Simulation summary

Calculations on a Sb-for-Al substitution in glassy Al28.57Mg14.29O57.14 (arithmetic mean over sites) with HSE06 (remark: this method missed its lab check; a learned potential made the glass; only 1 of 6 sites gave a value) yield a vertical level above valence band (charge 0 to -1) of 6.16 eV and a vertical level below conduction band (charge 0 to -1) of -0.81 eV.
With HSE06, we obtain for a Mo-for-Si substitution in glassy Si40N40O20 (arithmetic mean over sites) (remark: this method missed its lab check in oxides; a learned potential made the glass) a vertical level above valence band (charge +2 to +1) of 1.56 eV, a vertical level below conduction band (charge +2 to +1) of 3.21 eV, a vertical level above valence band (charge +1 to 0) of 2.55 eV, a vertical level below conduction band (charge +1 to 0) of 2.14 eV, a vertical level above valence band (charge 0 to +1) of 0.63 eV and a vertical level below conduction band (charge 0 to +1) of 4.05 eV.
With HSE06, we obtain for H on O's site in amorphous GeO2 (mean over sites) (remark: this method missed its lab check; a learned potential made the glass; often inside a band) a vertical level above valence band (charge 0 to -1) of 5.32 eV and a vertical level below conduction band (charge 0 to -1) of -0.10 eV.
With HSE06, we obtain for a Be-for-Ta substitution in glassy Ta28.57O71.43 (arithmetic mean over sites) (remark: this method missed its lab check; a learned potential made the glass) a vertical level above valence band (charge -2 to -3) of 3.45 eV and a vertical level below conduction band (charge -2 to -3) of 1.43 eV.
Calculations on interstitial N in amorphous Al2O3 (mean over sites) with HSE06 (remark: this method missed its lab check; a learned potential made the glass) yield a vertical level above valence band (charge +1 to 0) of 4.52 eV, a vertical level below conduction band (charge +1 to 0) of 0.97 eV, a vertical level above valence band (charge 0 to -1) of 4.85 eV, a vertical level below conduction band (charge 0 to -1) of 0.61 eV, a vertical level above valence band (charge -1 to 0) of 0.94 eV and a vertical level below conduction band (charge -1 to 0) of 4.56 eV.